First-principles data

compound & space group & method & result \\
\hline
cubic YbB$_{12}$ & Fm$\bar{3}$m, #225 & DFT-r2SCAN & principal EFG component V$_{zz}$ at the B site 1.23 ×10²¹ V/m²; B quadrupolar asymmetry parameter η$_Q$ 0.91; B quadrupolar coupling magnitude 1.21 MHz; highest pure quadrupole resonance frequency of boron 0.685 MHz \\
cubic SrRhF$_6$ & Fm$\bar{3}$m, #225 & DFT-r2SCAN & principal EFG component V$_{zz}$ at the Sr site -3.36 ×10²¹ V/m²; Sr quadrupolar asymmetry parameter η$_Q$ 0.00; Sr quadrupolar coupling magnitude 24.8 MHz; highest pure quadrupole resonance frequency of strontium 4.13 MHz; principal EFG component V$_{zz}$ at the Rh site -27.0 ×10²¹ V/m²; Rh quadrupolar asymmetry parameter η$_Q$ 0.00 \\
tetragonal Cs$_2$Cu$_2$CrS$_4$ & P4$_2$/mcm, #132 & DFT-r2SCAN & principal EFG component V$_{zz}$ at the Cs site -6.61 ×10²¹ V/m²; Cs quadrupolar asymmetry parameter η$_Q$ 0.20; Cs quadrupolar coupling magnitude 0.548 MHz; highest pure quadrupole resonance frequency of cesium 0.117 MHz; principal EFG component V$_{zz}$ at the Cu site 2.05 ×10²¹ V/m²; Cu quadrupolar asymmetry parameter η$_Q$ 0.24 \\
orthorhombic PbZrO$_3$ & Imma, #74 & DFT-r2SCAN & principal EFG component V$_{zz}$ at the Pb site -7.49 ×10²¹ V/m²; Pb quadrupolar asymmetry parameter η$_Q$ 0.44; principal EFG component V$_{zz}$ at the Zr site -3.04 ×10²¹ V/m²; Zr quadrupolar asymmetry parameter η$_Q$ 0.81; Zr quadrupolar coupling magnitude 12.9 MHz; highest pure quadrupole resonance frequency of zirconium 3.53 MHz \\
LaTaAsO & P4/nmm & DFT-r2SCAN & principal EFG component V$_{zz}$ at the La site 2.20 ×10²¹ V/m²; La quadrupolar asymmetry parameter η$_Q$ 0.00; La quadrupolar coupling magnitude 11.0 MHz; highest pure quadrupole resonance frequency of lanthanum 2.35 MHz; principal EFG component V$_{zz}$ at the Ta site 15.1 ×10²¹ V/m²; Ta quadrupolar asymmetry parameter η$_Q$ 0.00 \\
tetragonal BiGa$_2$Te$_4$ & I4/m, #87 & r2SCAN+rVV10 & principal EFG component V$_{zz}$ at the Bi site -56.1 ×10²¹ V/m²; Bi quadrupolar asymmetry parameter η$_Q$ 0.01; Bi quadrupolar coupling magnitude 572 MHz; highest pure quadrupole resonance frequency of bismuth 95.4 MHz; principal EFG component V$_{zz}$ at the Ga site -0.76 ×10²¹ V/m²; Ga quadrupolar asymmetry parameter η$_Q$ 0.07 \\
BaAgSn2S4 & Cmcm & r2SCAN+rVV10 & principal EFG component V$_{zz}$ at the Sn site -4.62 ×10²¹ V/m²; Sn quadrupolar asymmetry parameter η$_Q$ 0.68 \\
tetragonal YTiNi$_2$ & P4/mmm, #123 & DFT-r2SCAN & principal EFG component V$_{zz}$ at the Y site -13.4 ×10²¹ V/m²; Y quadrupolar asymmetry parameter η$_Q$ 0.00; principal EFG component V$_{zz}$ at the Ti site 3.32 ×10²¹ V/m²; Ti quadrupolar asymmetry parameter η$_Q$ 0.00; Ti quadrupolar coupling magnitude 19.9 MHz; highest pure quadrupole resonance frequency of titanium 4.25 MHz \\